Zn2Sn2SbAs3 (C2), electrons; r2SCAN+SOC (remark: The undoped crystal's own electrons and holes change the coefficient by 10 μV/K or more up to 10¹⁸ per cm³ at 600 K and up to 10¹⁹ at 900 K, and the second set's often at heavier doping and lower temperature too. Those values hang on the gap, and on giving electrons and holes the same relaxation time. r2SCAN usually makes a gap too narrow. HSE06 gives these bands a gap of 0.46 eV); (PF/τ)_max (300 K) 4.1 ×10¹⁰ W/(m K² s); (PF/τ)_max (600 K) 16 ×10¹⁰ W/(m K² s); (PF/τ)_max (900 K) 35 ×10¹⁰ W/(m K² s)
Bi2(SO4)3 (C2/c), electrons; r2SCAN+SOC (remark: The electrons are so heavy that they may hop rather than move in bands, which the calculation assumes); (PF/τ)_max (300 K) 5.6 ×10¹⁰ W/(m K² s); (PF/τ)_max (600 K) 8.7 ×10¹⁰ W/(m K² s); (PF/τ)_max (900 K) 9.9 ×10¹⁰ W/(m K² s)
BaTa$_{2}$O$_{3}$(PO$_{4}$)$_{2}$ (R-3m, #166), hole-type charge carriers; r2SCAN+SOC; (PF/τ)_max (300 K) 30 ×10¹⁰ W/(m K² s); (PF/τ)_max (600 K) 38 ×10¹⁰ W/(m K² s); (PF/τ)_max (900 K) 41 ×10¹⁰ W/(m K² s)
Ag$_{2}$CdO$_{4}$ (I4$_{1}$/a, #88), electron transport; HSE06+SOC; (PF/τ)_max (300 K) 6.1 ×10¹⁰ W/(m K² s); (PF/τ)_max (600 K) 16 ×10¹⁰ W/(m K² s); (PF/τ)_max (900 K) 26 ×10¹⁰ W/(m K² s)